r2SCAN predicts that MoVY₂Si₂C (Cm) has a band centre from the Fermi level (filled shells, Si 3p) of -2.90 eV, an electrons per atom (filled shells, C 2p) of 3.3 and a band centre from the Fermi level (filled shells, C 2p) of -3.04 eV.
r2SCAN gives Np₂NiBaS₄ (Cmcm) a band centre from the Fermi level (filled shells, Np 5f) of -0.93 eV, an electrons per atom (filled shells, S 3p) of 4.7 and a band centre from the Fermi level (filled shells, S 3p) of -4.34 eV.
r2SCAN+rVV10 predicts that Bi₃HfLa (Pbcm) has a band centre from the Fermi level (filled shells, Bi 6s) of -10.81 eV, an electrons per atom (filled shells, Bi 6p) of 3.4 and a band centre from the Fermi level (filled shells, Bi 6p) of -2.42 eV.
r2SCAN+rVV10 gives HfRhTe₄ (P2/m) a band centre from the Fermi level (filled shells, Te 5p) of -2.89 eV.
r2SCAN gives InCu₂Se₂S (Cc) a band centre from the Fermi level (filled shells, Se 4p) of -3.24 eV, an electrons per atom (filled shells, S 3p) of 4.8 and a band centre from the Fermi level (filled shells, S 3p) of -3.71 eV.
r2SCAN gives KCuAm2S4 (Cmcm) a band centre from the Fermi level (filled shells, Am 5f) of -0.67 eV, an electrons per atom (filled shells, S 3p) of 4.6 and a band centre from the Fermi level (filled shells, S 3p) of -3.01 eV.
r2SCAN+rVV10 predicts that Bi₂SnHg (R3̄m) has a band centre from the Fermi level (filled shells, Bi 6s) of -10.93 eV, an electrons per atom (filled shells, Bi 6p) of 3.4 and a band centre from the Fermi level (filled shells, Bi 6p) of -2.70 eV.
r2SCAN predicts that BiNi₄La₂As₃ (P4̄m2) has a band centre from the Fermi level (filled shells, Bi 6s) of -11.62 eV, an electrons per atom (filled shells, Bi 6p) of 3.2, a band centre from the Fermi level (filled shells, Bi 6p) of -3.99 eV, an electrons per atom (filled shells, As 4s) of 1.6, a band centre from the Fermi level (filled shells, As 4s) of -11.58 eV and an electrons per atom (filled shells, As 4p) of 3.7.
r2SCAN+rVV10 predicts that AmAgBaS₃ (C2/m) has a band centre from the Fermi level (filled shells, Am 5f) of -0.81 eV, an electrons per atom (filled shells, S 3p) of 4.9 and a band centre from the Fermi level (filled shells, S 3p) of -2.71 eV.
r2SCAN+rVV10 predicts that Ac₃As₂Se (Immm) has a band centre from the Fermi level (filled shells, As 4p) of -2.57 eV, an electrons per atom (filled shells, Se 4p) of 4.5 and a band centre from the Fermi level (filled shells, Se 4p) of -4.24 eV.
r2SCAN gives Os₂GdCP (Cmcm) a band centre from the Fermi level (filled shells, C 2p) of -5.01 eV, an electrons per atom (filled shells, P 3p) of 3.4 and a band centre from the Fermi level (filled shells, P 3p) of -5.86 eV.
r2SCAN+rVV10 predicts that Ga₄Hg₃I₄ (C2/m) has a band centre from the Fermi level (filled shells, I 5p) of -3.44 eV.